Simulation summary

Task: estimate the PBE result for face-centered cubic Pd.
Answer: volume of the conventional unit cell (4 atoms) 61.41 Å³

Task: estimate the r2SCAN+U result for K2SnF6 (space group No. 225).
Answer: volume of the conventional unit cell (Z = 4) 598.0 Å³

Task: estimate the r²SCAN result for Pt11GaGe24 (space group No. 10).
Answer: volume of the conventional unit cell 645.1 Å³ and number of formula units Z 1

Q: What does r2SCAN+U give for Sr7Cu16MnO24 (space group C2)?
A: The volume of the conventional unit cell (Z = 2) is 1244 Å³.

Q: What does r²SCAN give for Cr2Mn2Ir3Pt (space group No. 115)?
A: The volume of the conventional unit cell (8 atoms) is 110.5 Å³.

Q: What does PET-OMat-S (machine-learned potential) give for Hf4NbVC6 (space group No. 12)?
A: The volume of the conventional unit cell is 281.8 Å³ and the number of atoms in the cell is 24.

Task: estimate the PBEsol result for Sr4ZnCdP2As2 (space group Pm).
Answer: volume of the conventional unit cell 278.6 Å³ and number of atoms in the cell 10

Q: What does r²SCAN give for Na2PdH4 (space group No. 139)?
A: The volume of the conventional unit cell is 182.0 Å³ and the number of atoms in the cell is 14.

Q: What does PET-MAD-S 1.6 (machine-learned potential) give for InAl2Sb3 (space group No. 44)?
A: The volume of the conventional unit cell (12 atoms) is 374.4 Å³.

Task: estimate the PBEsol result for LuScTi2O7 (space group C2/c).
Answer: volume of the conventional unit cell 595.8 Å³ and number of atoms in the cell 44

Q: What does SevenNet-0 (machine-learned potential) give for PbCaZrTiO6 (space group F-43m)?
A: The volume of the conventional unit cell (Z = 4) is 534.1 Å³.

Task: estimate the WC result for Mg2STe (space group No. 156).
Answer: volume of the conventional unit cell 110.1 Å³ and number of atoms in the cell 4

Q: What does r2SCAN+D3(BJ) give for TaWS2Se2 (space group P-6m2)?
A: The volume of the conventional unit cell is 119.7 Å³ and the number of atoms in the cell is 6.

Task: estimate the MACE-MPA-0 (machine-learned potential) result for Al4PAs2Sb (space group No. 6).
Answer: volume of the conventional unit cell 191.5 Å³, number of formula units Z 1 and volume per atom 23.93 Å³

Task: estimate the PBEsol result for BaSrZrTiO6 (space group No. 82).
Answer: volume of the conventional unit cell 264.7 Å³ and number of atoms in the cell 20

Q: What does r²SCAN give for Cd5OSe4 (space group No. 119)?
A: The volume of the conventional unit cell (Z = 2) is 514.9 Å³ and the volume per atom is 25.74 Å³.

Task: estimate the r²SCAN result for NiAs-type BaO.
Answer: volume of the conventional unit cell 82.16 Å³ and number of atoms in the cell 4

Q: What does LDA give for Si3C (space group No. 186)?
A: The volume of the conventional unit cell (Z = 2) is 115.1 Å³.

Q: What does PBE give for ZrSiO4 (space group No. 186)?
A: The volume of the conventional unit cell (Z = 2) is 285.2 Å³.

Task: estimate the r2SCAN+rVV10 result for Ba2Ni3N2 (space group No. 64).
Answer: volume of the conventional unit cell 531.7 Å³ and number of atoms in the cell 28

Task: estimate the r²SCAN result for Ba2CdS3 (space group Pnma).
Answer: volume of the conventional unit cell (24 atoms) 682.1 Å³

Task: estimate the r2SCAN+rVV10 result for NaAu3TiSe4 (space group P-43m).
Answer: volume of the conventional unit cell 228.6 Å³ and number of formula units Z 1

Task: estimate the PBE+U result for RbKCoF5 (space group C2/m).
Answer: volume of the conventional unit cell 527.7 Å³, number of atoms in the cell 32 and volume per atom 16.49 Å³

Task: estimate the r²SCAN result for Li2MnBi2 (space group No. 72).
Answer: volume of the conventional unit cell (20 atoms) 494.6 Å³